First-principles data

Crystal & Symmetry & Functional & Remark & Result \\
\hline
LiRuGe & P4/nmm, #129 & PBEsol & - & magnetic moment 0.00 μB per formula unit \\
CaNi2As2 & I4/mmm & r2SCAN+rVV10 & - & total spin moment per formula unit 0.00 μB \\
TmTa5B12 & Immm & r2SCAN & 4f moments left out & magnetic moment per formula unit 0.00 μB \\
LuAgPb & P-62m, #189 & r2SCAN & - & magnetic moment 0.00 μB per formula unit \\
Co3(PO4)4 & P2_1/c, #14 & r2SCAN+U & - & magnetic moment per formula unit 0.00 μB \\
Zr2Ir6B & Fm-3m, #225 & r2SCAN & - & net moment 0.00 μB/formula unit \\
CsAs3O6 & P-3m1, #164 & r2SCAN+rVV10 & - & net magnetic moment per formula unit 0.00 μB \\
La5S4Cl & I4/m, #87 & r2SCAN & - & net magnetic moment 0.00 μB/formula unit \\
HfZn & Cmcm, #63 & r2SCAN & - & net magnetic moment 0.00 μB per formula unit \\
Rb2Zn3Mo6O16 & P-3m1 & r2SCAN & - & net magnetic moment 0.00 μB per formula unit \\
MgMo3 & P4/nmm, #129 & r2SCAN & - & total spin moment 0.00 μB per formula unit \\
Sr2TmBiO6 & P2_1/c, #14 & r2SCANh & 4f moments left out & magnetic moment per formula unit 0.00 μB \\